DFT results

With r²SCAN, we obtain for Ba2ScAuO4 (space group P4/mmm, #123) a volume of the conventional unit cell of 141.9 Å³, a number of formula units Z of 1 and a volume per atom of 17.74 Å³.
Calculations on In4AsPSb2 (space group Cm) with PBEsol yield a cell volume of 487.6 Å³ and a number of formula units Z of 2.
With r²SCAN, we obtain for ZnGa2GeN4 (space group I-42m, #121) a cell volume of 181.4 Å³, a number of formula units Z of 2 and a volume per atom of 11.34 Å³.
Calculations on K7O2I3 (space group Cmmm, #65) with r²SCAN+rVV10 yield a cell volume V (24 atoms) of 744.7 Å³.
Calculations on VRh2Ir (space group P4/mmm, #123) with PBEsol yield a unit cell volume (4 atoms) of 53.48 Å³.
With r²SCAN, we obtain for MnIr2Sn4 (space group R-3m, #166) (remark: not the ground state; doubtful: it relaxed to a cell whose proportions differ from the given one's by over 8%) a unit cell volume (hexagonal axes, Z = 3) of 416.2 Å³.
With PBEsol, we obtain for YTaGe2 (space group Pmc21, #26) a cell volume V (Z = 2) of 148.4 Å³.
Calculations on PbHgSe2 (space group P3m1, #156) with PBEsol yield a unit cell volume of 133.0 Å³ and a number of formula units Z of 1.
With PET-OMAD-S (machine-learned potential), we obtain for ZrSi5C6 (space group P3m1, #156) a unit cell volume (12 atoms) of 135.1 Å³.
Calculations on Mg2AuInSe4 (space group Cm) with WC yield a unit cell volume (Z = 2) of 430.1 Å³ and a volume per atom of 26.88 Å³.
With r²SCAN, we obtain for LiZnAs (space group Pnma) a volume of the conventional unit cell of 203.5 Å³ and a number of formula units Z of 4.
With r²SCAN, we obtain for CdTi2O5 (space group Cmcm, #63) a conventional cell volume (32 atoms) of 397.8 Å³.
Calculations on LiN3 (space group C2/m) with HSE06 yield a cell volume V (Z = 2) of 87.83 Å³ and a volume per atom of 10.98 Å³.
With PET-MAD-S 1.6 (machine-learned potential), we obtain for Cs2PtBr3F3 (space group Fmm2) a cell volume V of 1038 Å³ and a number of atoms in the cell of 36.
With PBEsol, we obtain for NbMo5 (space group Cmmm, #65) a conventional cell volume of 187.8 Å³ and a number of formula units Z of 2.
With PET-OMat-S+D3(BJ) (machine-learned potential), we obtain for CsRbPdSe2 (space group Imm2, #44) a volume of the conventional unit cell of 304.2 Å³, a number of formula units Z of 2 and a volume per atom of 30.42 Å³.